Calculated properties

compound & symmetry & functional & result \\
\hline
trigonal GaGeS3 & #162 & HSE06+D3(BJ) & volume of the conventional unit cell 196.5 Å³; number of atoms in the cell 10 \\
hexagonal ReVS2Te2 & #187 & DFT-LDA & volume of the conventional unit cell (Z = 1) 111.3 Å³ \\
tetragonal Mg2Sc2Co intermetallic & #139 & SevenNet-l3i5 (machine-learned potential) & volume of the conventional unit cell 200.9 Å³; number of atoms in the cell 10 \\
cubic calcium silver nitride Ca6Ag16N & #229 & DFT (r2SCAN) & volume of the conventional unit cell 936.1 Å³; number of formula units Z 2 \\
orthorhombic CaMgIn intermetallic & #62 & MACE-MPA-0 (machine-learned potential) & volume of the conventional unit cell (12 atoms) 336.5 Å³ \\
trigonal hafnium carbide Hf2C & #164 & PET-MAD-S 1.6 (machine-learned potential) & volume of the conventional unit cell (Z = 1) 48.72 Å³; volume per atom 16.24 Å³ \\
hexagonal zinc oxide ZnO & #186 & hybrid DFT (HSE06) & volume of the conventional unit cell (Z = 4) 95.44 Å³; volume per atom 11.93 Å³ \\
trigonal AlB2N2P & #156 & PET-OMat-S (machine-learned potential) & volume of the conventional unit cell (6 atoms) 57.65 Å³; volume per atom 9.608 Å³ \\
monoclinic TcO3F & #4 & r²SCAN+rVV10 & volume of the conventional unit cell (Z = 2) 140.9 Å³; volume per atom 14.09 Å³ \\
tetragonal zirconium aluminum silicide Zr2Al5Si & #115 & DFT (r2SCAN) & volume of the conventional unit cell (8 atoms) 135.4 Å³; volume per atom 16.92 Å³ \\
tetragonal potassium tantalum fluoride KTaF6 & #132 & DFT (PBE) & volume of the conventional unit cell 284.8 Å³; number of formula units Z 2 \\
monoclinic CoNi2Cu intermetallic & #10 & MACE-MPA-0 (machine-learned potential) & volume of the conventional unit cell (Z = 1) 44.74 Å³ \\